Calculated properties

Crystal  Symmetry  Functional  La 5d PDOS at EF (states/eV/La atom)  La 4f PDOS at EF (states/eV/La atom)  Ni 3d PDOS at EF (states/eV/Ni atom)  Cu 3d PDOS at EF (states/eV/Cu atom)
La3NiCu3  #44  r²SCAN  1.16  0.10  0.31  0.080